Simulation summary

WC run on D022 niobium trialuminide finished: cell volume V = 125.7 Å³, number of atoms in the cell = 8
r2SCAN+rVV10+SOC run on Zr2TiTe6 in P-3m1 finished: cell volume V (9 atoms) = 266.2 Å³
MACE-MPA-0+D3(BJ) (machine-learned potential) run on In2GaAlAs3P in Cm finished: cell volume V = 398.4 Å³, number of formula units Z = 2
vdW-DF3-opt2 run on NdRhCl in R-3m finished: cell volume V (hexagonal axes, 18 atoms) = 447.3 Å³
DFT-PBEsol run on wolframite-type MgWO4 in P2/c finished: cell volume V (Z = 2) = 131.4 Å³, volume per atom = 10.95 Å³
DFT (LDA) run on SiGe7 in P3m1 finished: cell volume V = 177.4 Å³, number of formula units Z = 1
OFR2 run on Ca2AgCd in Fm-3m finished: cell volume V = 408.8 Å³, number of atoms in the cell = 16, volume per atom = 25.55 Å³
DFT (r2SCAN) run on Ta2Sn in I4/mmm finished: cell volume V = 113.8 Å³, number of formula units Z = 2
r2SCANh run on Cu3ZnV4O14 in P1 finished: cell volume V (22 atoms) = 290.6 Å³
DFT (r2SCAN) run on Sr2Y2O5 in C2/m finished: cell volume V (18 atoms) = 289.6 Å³, volume per atom = 16.09 Å³
hybrid DFT (HSE06) run on calcium zinc oxysulfide in P63mc finished: cell volume V = 139.8 Å³, number of atoms in the cell = 8, volume per atom = 17.47 Å³
PET-OMAD-S (machine-learned potential) run on Y2Ga3AlN6 in Cm finished: cell volume V = 312.9 Å³, number of formula units Z = 2
DFT (LDA) run on Zn3S2Se in R3m finished: cell volume V (hexagonal axes) = 354.9 Å³, number of formula units Z = 3
SevenNet-l3i5 (machine-learned potential) run on Rb2PdAuF6 in Fm-3m finished: cell volume V (40 atoms) = 701.0 Å³
DFT (LDA) run on Sr3CaF8 in Pm-3m finished: cell volume V = 173.5 Å³, number of formula units Z = 1, volume per atom = 14.45 Å³
r2SCAN+rVV10 run on SrCd2As2 in P-3m1 finished: cell volume V (5 atoms) = 127.2 Å³
DFT-PBEsol run on ReGe2 in I4/mmm finished: cell volume V = 88.20 Å³, number of formula units Z = 2, volume per atom = 14.70 Å³
DFT-PBE run on AgCdSb in F-43m finished: cell volume V = 299.1 Å³, number of formula units Z = 4, volume per atom = 24.93 Å³
DFT (r2SCAN) run on nadorite (PbSbO2Cl) finished: cell volume V = 379.8 Å³, number of atoms in the cell = 20, volume per atom = 18.99 Å³
DFT-PBE run on Pb2ZrNbO6 in P4/mmm finished: cell volume V = 141.6 Å³, number of formula units Z = 1
DFT (r2SCAN) run on LiCu2TaS4 in P-42m finished: cell volume V = 182.6 Å³, number of atoms in the cell = 8
MACE-MPA-0 (machine-learned potential) run on In4AsSb3 in Pc finished: cell volume V (16 atoms) = 551.8 Å³
PBE+D3(BJ) run on rhombohedral antimony finished: cell volume V (hexagonal axes) = 178.2 Å³, number of atoms in the cell = 6
DFT-PBEsol run on NbTa2C3 in I4/mmm finished: cell volume V = 131.6 Å³, number of atoms in the cell = 12